Calculated properties

Crystal  Method  Remark  Base-10 logarithm of the doping limit per cm³
GaAs with 50% GaSb, doped with 10^19.65 cm⁻³ Be, grown at 700 °C with anion share 0.5  Ours   (r²SCAN)  in holes, at the solubility limit  20.46